Simulation summary

According to r2SCAN, MgPd₃B in P4/mbm has a DOS(EF) of 0.37 per eV per atom.

At the r2SCAN level, Ca₂RuIr₃Ge₄ in P4̄m2 shows a DOS(EF) of 0.42 per eV per atom.

At the r2SCAN level, La₅RuPb₃ in P6₃/mcm shows a DOS(EF) of 0.79 per eV per atom.

At the r2SCAN level, NdPd₂O₄ in I4₁/a shows a DOS(EF) of 0.60 per eV per atom.

According to r2SCAN, Pt5Cu4Al in P4/mmm has a DOS(EF) of 0.46 per eV per atom.

At the r2SCAN level, RhUS3 in Pnma shows a DOS(EF) of 0.43 per eV per atom.

According to r2SCAN+U, Ba₂LaFe₂O₇ in I4/mmm has a DOS(EF) of 0.072 per eV per atom.

According to r2SCAN, SrRu2Ga2C in P4/mmm has a DOS(EF) of 0.23 per eV per atom.

According to r2SCAN, Mg₂MoPd₉ in P4/mmm has a DOS(EF) of 0.64 per eV per atom.

According to r2SCAN+rVV10, Ba2PtP3 in P21/c has a DOS(EF) of 0.43 per eV per atom.

According to r2SCAN, MnCo3Sb12 in R-3 has a DOS(EF) of 0.18 per eV per atom.

According to r2SCAN, Zr₂Cu₄As₅ in I4/mmm has a DOS(EF) of 0.22 per eV per atom.

At the r2SCAN level, MgSc2Se3 in Immm shows a DOS(EF) of 0.51 per eV per atom.

At the r2SCAN level, Gd6Co2Al in Immm shows a DOS(EF) of 0.58 per eV per atom.

According to r2SCAN+rVV10, YScC in P2₁/m has a DOS(EF) of 0.43 per eV per atom.

At the r2SCAN level, La₅Ge₃F in I4/mcm shows a DOS(EF) of 0.72 per eV per atom.

At the r2SCAN level, Mg₃Au₂Bi in P4/mmm shows a DOS(EF) of 0.30 per eV per atom.

According to r2SCAN, V₂GaC in R3m has a DOS(EF) of 0.56 per eV per atom.

According to r2SCAN, SrHfPt2 in P4/mmm has a DOS(EF) of 0.49 per eV per atom.

According to r2SCAN, CaNiSb in I4₁md has a DOS(EF) of 0.47 per eV per atom.

According to r2SCAN, Sc₂Rh₃In₂ in R3̄m has a DOS(EF) of 0.47 per eV per atom.

According to r2SCAN+rVV10, MoBi₂S in C2/m has a DOS(EF) of 0.26 per eV per atom.

According to r2SCAN, Ba₃LaY₂Cu₆O₁₄ in Fmm2 has a DOS(EF) of 0.061 per eV per atom.

At the r2SCAN level, TaMn2B4 in Immm shows a DOS(EF) of 0.24 per eV per atom.

At the r2SCAN level, Ti4AlC2Bi in P-6m2 shows a DOS(EF) of 0.39 per eV per atom.

At the r2SCAN level, LaAg3Al2 in P6/mmm shows a DOS(EF) of 0.52 per eV per atom.

At the r2SCAN level, Sc₂Ir₅Si₃ in Cmc2₁ shows a DOS(EF) of 0.20 per eV per atom.

According to r2SCAN, Fe₂Co₃Ir₄ in C2/m has a DOS(EF) of 0.84 per eV per atom.

At the r2SCAN level, A15 Nb3Si in Pm-3n shows a DOS(EF) of 1.30 per eV per atom.

According to r2SCAN, Pd₆AuZn₃ in P2₁/m has a DOS(EF) of 0.28 per eV per atom.

At the r2SCAN level, ordered ScHf₀.₅Zr₀.₅ in R3m shows a DOS(EF) of 1.15 per eV per atom.

According to r2SCAN, CrIr₅ in P6̄2m has a DOS(EF) of 0.85 per eV per atom.